Calculated properties

HSE06 predicts that sodium calcium oxide (Na2Ca6O7) in P-3m1 has a calculated band gap of 1.9 eV. PBE predicts that SrInAl in Pnma has a calculated band gap of 0.0 eV. As measured, Ag2BaSiSe4 (tetragonal, I-42m) has a band gap of 1.83 eV. HSE06 predicts that Ag2BaSiSe4 in I222 has a calculated band gap of 1.3 eV. evGW0 predicts that potassium nitride (KN3) in C2/m has a calculated band gap of 8.1 eV.